DFT results

formula & symmetry & method & remark & result \\
\hline
V$_{2}$O$_{5}$ & #12 & r²SCAN+rVV10 & - & cell volume (Z = 4) 348.9 Å³ \\
IrRh2Pt & P4/mmm & DFT-r2SCAN & - & unit cell volume 56.90 Å³; number of formula units Z 1; volume per atom 14.22 Å³ \\
Mn$_{5}$Ge$_{3}$ & #229 & DFT-r2SCAN & doubtful & conventional cell volume (Z = 2) 233.5 Å³ \\
Sr$_{3}$MgCo$_{2}$O$_{6}$ & #5 & DFT-PBEsol & not the ground state & cell volume V 352.6 Å³; number of formula units Z 2 \\
Ru$_{2}$GeAl & #123 & DFT-HSE06 & - & volume of the conventional unit cell 52.70 Å³; number of formula units Z 1 \\
Fe$_{2}$V$_{4}$O$_{13}$ & #69 & PBE+U & - & unit cell volume 947.0 Å³; number of formula units Z 4; volume per atom 12.46 Å³ \\
hexagonal ZnS & - & DFT-PBEsol & - & unit-cell volume 76.67 Å³; number of atoms in the cell 4 \\
scheelite ScVO$_{4}$ & - & PET-OMat-S (machine-learned potential) & - & volume of the conventional unit cell (24 atoms) 260.0 Å³ \\